SevenNet-0+D3(BJ) (machine-learned potential) run on SnPtS₄ (space group P2/m), two-dimensional crystal, 2 layers thick finished: cleavage energy E_cl = 0.47 J m-2